Calculated properties

## Na2Se2Zn (space group Ibam, no. 72)
r2SCAN meta-GGA results
number of 3d electrons per zinc atom in filled states: 10
mean energy of the filled zinc 3d states measured from the valence band edge: -6.20 eV
number of 4p electrons per selenium atom in filled states: 5.3
mean energy of the filled selenium 4p states measured from the valence band edge: -1.50 eV

## As27B26Ga (space group I-4m2, no. 119)
r2SCAN meta-GGA results
E_f: -0.09 eV/atom

## Nb12Sn3Sb (space group Pmmm)
r2SCAN meta-GGA results
number of 5s electrons per antimony atom in filled states: 1.3
Sb 5s-band center vs. EF (occupied states): -10.58 eV
number of 5p electrons per antimony atom in filled states: 3.3
Sb 5p-band center vs. EF (occupied states): -4.14 eV

## B3Co7Pr2 (space group P6/mmm, no. 191)
r2SCAN meta-GGA results
shortest Co–B distance: 2.07 Å
shortest Co–Co bond length: 2.45 Å
shortest Pr–Co distance: 2.91 Å

## Ce2Co2GeSi5 (space group Amm2, no. 38)
HSE06 hybrid DFT results
E_f: -0.61 eV/atom

## AsLa4S2Se (space group P2/m, no. 10)
r²SCAN+rVV10 results
ε1 at 633 nm: 1.1
Im(ε) at 633 nm: 1.6

## AlCuGeS4 (space group I-4, no. 82), point defect Al_Ge
r²SCAN with HSE06 band edges results
remark: further charges may be stable
photoluminescence linewidth at 300 K for recombination of a conduction-band electron with the defect in charge state 0: 0.26 eV

## HgMgS2 (space group P3m1, no. 156), +2.25% uniaxial deformation along [1-100], cell otherwise fixed
r2SCAN meta-GGA results
softest optical mode frequency at q = 0 (negative if unstable): 22.69 cm-1

## O6RhRuSr (space group P312, no. 149), at T = 300 K
r2SCAN meta-GGA results
median vg of heat-carrying phonons along the direction of lowest κ: 1.7 km s⁻¹
median relaxation time of heat-carrying phonons along the lowest-κ direction: 9.6 ps

## tetragonal scheelite bismuth vanadate, Ce atom occupying a Bi lattice site
r²SCAN with HSE06 band edges results
number of unpaired electrons in the +1 charge state: 0.00
number of unpaired electrons in the 0 charge state: 1

## Mg2Sc (space group Fd-3m, no. 227)
HSE06 hybrid DFT results
softest optical mode frequency at q = 0 (negative if unstable): 109.0 cm-1

## Br8CdK6 (space group Fm-3m, no. 225)
r²SCAN+rVV10 results
average Bader volume of K: 21.9 Å³
average Bader volume of Cd: 17.5 Å³
average Bader volume of Br: 43.5 Å³